Calculated properties

Formula & Symmetry & Functional & Distance to the convex hull [meV atom⁻¹] & Crystal binding energy relative to isolated atoms [eV per atom] & Total density of states (TDOS) at E_F [per eV per atom] & Band-structure Sommerfeld coefficient γ_band [mJ/(mol K²)] & ρ_calc [g cm⁻³] & Formation energy with SOC [eV per atom] \\
\hline
Hf2GeSb3 & P-4m2 & r²SCAN & 4 & 4.53 & 0.32 & 4.56 & 9.87 & -0.492 \\